First-principles data

K3Bi3ZrS8 (space group R-3m) by r2SCAN+rVV10 => S 3p orbital occupancy per atom 4.8, centroid of the occupied S 3p PDOS (E_VBM = 0) -1.90 eV
Sr2Mg12Ga7 (space group P-3) by r2SCAN meta-GGA => Ga 4s orbital occupancy per atom 1.7, normalized first moment of the occupied Ga 4s projected density of states about E_F -6.18 eV, Ga 4p orbital occupancy per atom 3.6, normalized first moment of the occupied Ga 4p projected density of states about E_F -1.87 eV
Pt12In3Sb (space group P4/mmm) by r2SCAN meta-GGA => Sb 5s orbital occupancy per atom 1.7, normalized first moment of the occupied Sb 5s projected density of states about E_F -10.15 eV, Sb 5p orbital occupancy per atom 2.9, normalized first moment of the occupied Sb 5p projected density of states about E_F -5.92 eV
Ca2Rh3PdAs4 (space group P-4m2) by r2SCAN meta-GGA => Rh 4d orbital occupancy per atom 8.4, normalized first moment of the occupied Rh 4d projected density of states about E_F -2.89 eV, Pd 4d orbital occupancy per atom 9.3, normalized first moment of the occupied Pd 4d projected density of states about E_F -3.58 eV, As 4s orbital occupancy per atom 1.6, normalized first moment of the occupied As 4s projected density of states about E_F -11.89 eV
CaTi2IrO8 (space group Cmmm) by r2SCAN meta-GGA => Ti 3d orbital occupancy per atom 1.9, centroid of the occupied Ti 3d PDOS (E_VBM = 0) -3.93 eV, Ir 5d orbital occupancy per atom 6.1, centroid of the occupied Ir 5d PDOS (E_VBM = 0) -5.24 eV, O 2p orbital occupancy per atom 4.9, centroid of the occupied O 2p PDOS (E_VBM = 0) -3.36 eV
Sr2Zn4In3Al (space group P-4m2) by r2SCAN meta-GGA => Zn 3d orbital occupancy per atom 10, normalized first moment of the occupied Zn 3d projected density of states about E_F -7.46 eV, In 5s orbital occupancy per atom 1.5, normalized first moment of the occupied In 5s projected density of states about E_F -5.68 eV, In 5p orbital occupancy per atom 3.2, normalized first moment of the occupied In 5p projected density of states about E_F -2.27 eV
MoNi4Rh (space group F-43m) by r2SCAN meta-GGA => Mo 4d orbital occupancy per atom 5.3, normalized first moment of the occupied Mo 4d projected density of states about E_F -3.09 eV, Ni 3d orbital occupancy per atom 8.8, normalized first moment of the occupied Ni 3d projected density of states about E_F -2.35 eV, Rh 4d orbital occupancy per atom 8.3, normalized first moment of the occupied Rh 4d projected density of states about E_F -2.85 eV
LaPt2Zn5 (space group Immm) by r2SCAN meta-GGA => Zn 3d orbital occupancy per atom 10, normalized first moment of the occupied Zn 3d projected density of states about E_F -7.36 eV
Cs2RbAgCl4 (space group Cmcm) by r2SCAN+rVV10 => Cl 3p orbital occupancy per atom 5.8, centroid of the occupied Cl 3p PDOS (E_VBM = 0) -1.32 eV
La2Ir3ZnAs4 (space group P-4m2) by r2SCAN meta-GGA => La 5d orbital occupancy per atom 2.3, normalized first moment of the occupied La 5d projected density of states about E_F -2.95 eV, La 4f orbital occupancy per atom 0.2, normalized first moment of the occupied La 4f projected density of states about E_F -1.77 eV, Ir 5d orbital occupancy per atom 8.0, normalized first moment of the occupied Ir 5d projected density of states about E_F -2.98 eV
Ba3Bi4O (space group P21/c) by r2SCAN+rVV10 => Ba 5p orbital occupancy per atom 5.9, centroid of the occupied Ba 5p PDOS (E_VBM = 0) -13.24 eV, Bi 6s orbital occupancy per atom 1.9, centroid of the occupied Bi 6s PDOS (E_VBM = 0) -10.40 eV, Bi 6p orbital occupancy per atom 3.7, centroid of the occupied Bi 6p PDOS (E_VBM = 0) -1.88 eV
Y2Al3Sn4 (space group Cmce) by r2SCAN meta-GGA => Sn 5p orbital occupancy per atom 2.8, normalized first moment of the occupied Sn 5p projected density of states about E_F -3.32 eV
FePt6Sn (space group P4/mmm) by r2SCAN meta-GGA => Sn 5p orbital occupancy per atom 2.5, normalized first moment of the occupied Sn 5p projected density of states about E_F -5.28 eV
In2HfTeO8 (space group Cmmm) by r2SCAN meta-GGA => In 5s orbital occupancy per atom 0.5, centroid of the occupied In 5s PDOS (E_VBM = 0) -4.98 eV, In 5p orbital occupancy per atom 0.7, centroid of the occupied In 5p PDOS (E_VBM = 0) -3.41 eV, Hf 5d orbital occupancy per atom 1.6, centroid of the occupied Hf 5d PDOS (E_VBM = 0) -3.15 eV
C15H9BrCl2O (space group P21) by r2SCAN+rVV10 => Br 4p orbital occupancy per atom 5.0, centroid of the occupied Br 4p PDOS (E_VBM = 0) -2.31 eV, Cl 3p orbital occupancy per atom 5.1, centroid of the occupied Cl 3p PDOS (E_VBM = 0) -3.27 eV
Zr2Mo4Zn3C3 (space group C2/c) by r2SCAN meta-GGA => Zr 4d orbital occupancy per atom 3.1, normalized first moment of the occupied Zr 4d projected density of states about E_F -2.66 eV, Mo 4d orbital occupancy per atom 5.3, normalized first moment of the occupied Mo 4d projected density of states about E_F -3.28 eV, Zn 3d orbital occupancy per atom 9.9, normalized first moment of the occupied Zn 3d projected density of states about E_F -7.20 eV
Hf4NiZn3 (space group P4/mmm) by r2SCAN meta-GGA => Hf 5d orbital occupancy per atom 3.5, normalized first moment of the occupied Hf 5d projected density of states about E_F -2.13 eV, Ni 3d orbital occupancy per atom 8.8, normalized first moment of the occupied Ni 3d projected density of states about E_F -2.35 eV, Zn 3d orbital occupancy per atom 9.9, normalized first moment of the occupied Zn 3d projected density of states about E_F -7.46 eV
Mn3Ti3Sb2O16 (space group P1) by r2SCAN+U => Mn 3d orbital occupancy per atom 4.9, centroid of the occupied Mn 3d PDOS (E_VBM = 0) -4.22 eV, Ti 3d orbital occupancy per atom 1.9, centroid of the occupied Ti 3d PDOS (E_VBM = 0) -4.43 eV, Sb 5s orbital occupancy per atom 0.7, centroid of the occupied Sb 5s PDOS (E_VBM = 0) -9.15 eV
V4GaPN2 (space group P-6m2) by r2SCAN meta-GGA => P 3p orbital occupancy per atom 3.5, normalized first moment of the occupied P 3p projected density of states about E_F -4.73 eV, N 2p orbital occupancy per atom 4.1, normalized first moment of the occupied N 2p projected density of states about E_F -6.48 eV
K7Ag3O8 (space group P1) by r2SCAN meta-GGA => K 3p orbital occupancy per atom 6.0, centroid of the occupied K 3p PDOS (E_VBM = 0) -12.59 eV, Ag 4d orbital occupancy per atom 9.1, centroid of the occupied Ag 4d PDOS (E_VBM = 0) -4.35 eV, O 2p orbital occupancy per atom 5.1, centroid of the occupied O 2p PDOS (E_VBM = 0) -1.55 eV
Li4RhOsO6 (space group C2) by r2SCAN meta-GGA => Rh 4d orbital occupancy per atom 7.3, centroid of the occupied Rh 4d PDOS (E_VBM = 0) -2.49 eV, Os 5d orbital occupancy per atom 5.3, centroid of the occupied Os 5d PDOS (E_VBM = 0) -4.54 eV, O 2p orbital occupancy per atom 5.0, centroid of the occupied O 2p PDOS (E_VBM = 0) -4.09 eV
Ba2PbAmO6 (space group P-1) by r2SCAN meta-GGA => Ba 5p orbital occupancy per atom 5.9, centroid of the occupied Ba 5p PDOS (E_VBM = 0) -12.09 eV, Pb 6s orbital occupancy per atom 1.0, centroid of the occupied Pb 6s PDOS (E_VBM = 0) -7.97 eV, Pb 6p orbital occupancy per atom 0.9, centroid of the occupied Pb 6p PDOS (E_VBM = 0) -4.52 eV
ScNiRhSi2 (space group I-4m2) by r2SCAN meta-GGA => Sc 3d orbital occupancy per atom 1.9, normalized first moment of the occupied Sc 3d projected density of states about E_F -2.30 eV, Ni 3d orbital occupancy per atom 8.9, normalized first moment of the occupied Ni 3d projected density of states about E_F -2.55 eV, Rh 4d orbital occupancy per atom 8.4, normalized first moment of the occupied Rh 4d projected density of states about E_F -3.68 eV
Na2AuSb2 (space group C2/m) by r2SCAN+rVV10 => Au 5d orbital occupancy per atom 9.7, normalized first moment of the occupied Au 5d projected density of states about E_F -4.69 eV, Sb 5s orbital occupancy per atom 1.7, normalized first moment of the occupied Sb 5s projected density of states about E_F -9.31 eV, Sb 5p orbital occupancy per atom 3.9, normalized first moment of the occupied Sb 5p projected density of states about E_F -2.65 eV
MgIrGe (space group P4/nmm) by r2SCAN meta-GGA => Ir 5d orbital occupancy per atom 8.2, normalized first moment of the occupied Ir 5d projected density of states about E_F -3.47 eV, Ge 4s orbital occupancy per atom 1.6, normalized first moment of the occupied Ge 4s projected density of states about E_F -9.47 eV, Ge 4p orbital occupancy per atom 3.4, normalized first moment of the occupied Ge 4p projected density of states about E_F -4.04 eV
Ag2HfF6 (space group P21/c) by r2SCAN meta-GGA => Ag 4d orbital occupancy per atom 10, centroid of the occupied Ag 4d PDOS (E_VBM = 0) -0.60 eV, Hf 5d orbital occupancy per atom 1.5, centroid of the occupied Hf 5d PDOS (E_VBM = 0) -4.93 eV, F 2p orbital occupancy per atom 5.6, centroid of the occupied F 2p PDOS (E_VBM = 0) -3.94 eV
Tl2PdSe2 (space group Pbam) by r2SCAN+rVV10 => Tl 6s orbital occupancy per atom 1.8, normalized first moment of the occupied Tl 6s projected density of states about E_F -5.50 eV, Tl 6p orbital occupancy per atom 1.1, Pd 4d orbital occupancy per atom 9.0, normalized first moment of the occupied Pd 4d projected density of states about E_F -3.41 eV, Se 4p orbital occupancy per atom 4.4
CaCoC (space group P21/c) by r2SCAN meta-GGA => Co 3d orbital occupancy per atom 7.9, normalized first moment of the occupied Co 3d projected density of states about E_F -2.31 eV, C 2p orbital occupancy per atom 3.6, normalized first moment of the occupied C 2p projected density of states about E_F -4.08 eV
Tl3As2Br9 (space group Cm) by r2SCAN+rVV10 => Tl 6s orbital occupancy per atom 2.0, centroid of the occupied Tl 6s PDOS (E_VBM = 0) -4.02 eV, Tl 6p orbital occupancy per atom 0.7, As 4s orbital occupancy per atom 1.9, centroid of the occupied As 4s PDOS (E_VBM = 0) -9.72 eV, As 4p orbital occupancy per atom 2.4
Li2DyErS4 (space group P2/m) by r2SCAN meta-GGA => Dy 5d orbital occupancy per atom 1.9, Er 5d orbital occupancy per atom 1.8, S 3p orbital occupancy per atom 4.9, centroid of the occupied S 3p PDOS (E_VBM = 0) -1.81 eV
Hf5NbZn4 (space group P4/mmm) by r2SCAN meta-GGA => Hf 5d orbital occupancy per atom 3.4, normalized first moment of the occupied Hf 5d projected density of states about E_F -1.79 eV, Nb 4d orbital occupancy per atom 4.4, normalized first moment of the occupied Nb 4d projected density of states about E_F -1.46 eV, Zn 3d orbital occupancy per atom 9.9, normalized first moment of the occupied Zn 3d projected density of states about E_F -7.29 eV
Pd2CuGa8 (space group C2/m) by r2SCAN meta-GGA => Ga 4p orbital occupancy per atom 2.0, normalized first moment of the occupied Ga 4p projected density of states about E_F -4.13 eV